Computed values

formula	symmetry	theory	E_form [eV atom⁻¹]
YMnRuC2	I-4m2	r2SCAN meta-GGA	-0.1